WC predicts that Ti2NbMg in P4/mmm has a conventional cell volume of 72.23 Å³ and a number of atoms in the cell of 4.